DFT results

* HoTa2N4 (Cmcm): r2SCAN+DMFT at 600 K (remark: 4f levels left out) magnetic-ion contribution to the states at the poorer edge of the DMFT gap (0 if there is no gap or a wide band sets it) 0.00 %
* V3AsN (Cmcm): PBEsol+DMFT at 600 K magnetic-ion contribution to the states at the poorer edge of the DMFT gap (0 if there is no gap or a wide band sets it) 0.00 %
* Ni2Te3O8 (C2/c), u: 7.0, double counting: following, bands: r2scan, kelvin: 600: r2SCAN+DMFT at 600 K with U = 7 eV magnetic-ion contribution to the states at the poorer edge of the DMFT gap (0 if there is no gap or a wide band sets it) 10 %
* Fe6SiB (P2_1/m), u: 6.3, double counting: fixed, bands: r2scan, kelvin: 600: r2SCAN+DMFT at 600 K with U = 6.3 eV and a fixed double counting magnetic-ion contribution to the states at the poorer edge of the DMFT gap (0 if there is no gap or a wide band sets it) 0.00 %
* Cu3Au-type Mn3Ge, double counting: fixed, kelvin: 600: r2SCAN+DMFT at 600 K with a fixed double counting magnetic-ion contribution to the states at the poorer edge of the DMFT gap (0 if there is no gap or a wide band sets it) 0.00 %
* Co2Mo5N8 (P2/m), double counting: fixed, bands: r2scan, kelvin: 600: r2SCAN+DMFT at 600 K with a fixed double counting magnetic-ion contribution to the states at the poorer edge of the DMFT gap (0 if there is no gap or a wide band sets it) 0.00 %
* ZnCr4N5 (I4/m), double counting: following, bands: r2scan, kelvin: 600: r2SCAN+DMFT at 600 K magnetic-ion contribution to the states at the poorer edge of the DMFT gap (0 if there is no gap or a wide band sets it) 0.00 %
* ScTaMn4 (F-43m), double counting: fixed, bands: pbesol, kelvin: 600: PBEsol+DMFT at 600 K with a fixed double counting magnetic-ion contribution to the states at the poorer edge of the DMFT gap (0 if there is no gap or a wide band sets it) 0.00 %
* gamma′-Fe3PtN, double counting: fixed, bands: r2scan, kelvin: 600: r2SCAN+DMFT at 600 K with a fixed double counting magnetic-ion contribution to the states at the poorer edge of the DMFT gap (0 if there is no gap or a wide band sets it) 0.00 %, average long-lived magnetic moment of the Fe atoms from DMFT 1.72 μB
* Pd7Te (Fm-3m): r2SCAN+DMFT at 600 K with a fixed double counting magnetic-ion contribution to the states at the poorer edge of the DMFT gap (0 if there is no gap or a wide band sets it) 0.00 %
* Mn2Be (I4/mcm): PBEsol+DMFT at 600 K with a fixed double counting magnetic-ion contribution to the states at the poorer edge of the DMFT gap (0 if there is no gap or a wide band sets it) 0.00 %
* TiCrAs (P-62m), double counting: fixed, bands: r2scan, kelvin: 600: r2SCAN+DMFT at 600 K with a fixed double counting magnetic-ion contribution to the states at the poorer edge of the DMFT gap (0 if there is no gap or a wide band sets it) 0.00 %
* YFe4B (P6/mmm), double counting: fixed, bands: r2scan, kelvin: 600: r2SCAN+DMFT at 600 K with a fixed double counting magnetic-ion contribution to the states at the poorer edge of the DMFT gap (0 if there is no gap or a wide band sets it) 0.00 %
* cubic BaMoO3, double counting: following, bands: pbesol, kelvin: 600: PBEsol+DMFT at 600 K with no U on the anions magnetic-ion contribution to the states at the poorer edge of the DMFT gap (0 if there is no gap or a wide band sets it) 0.00 %
* Fe14InSi (P4/mmm), double counting: fixed, kelvin: 600: r2SCAN+DMFT at 600 K with a fixed double counting magnetic-ion contribution to the states at the poorer edge of the DMFT gap (0 if there is no gap or a wide band sets it) 0.00 %
* alpha′-FeCo, double counting: fixed, bands: r2scan, kelvin: 600: r2SCAN+DMFT at 600 K with a fixed double counting magnetic-ion contribution to the states at the poorer edge of the DMFT gap (0 if there is no gap or a wide band sets it) 0.00 %, average long-lived magnetic moment of the Fe atoms from DMFT 2.37 μB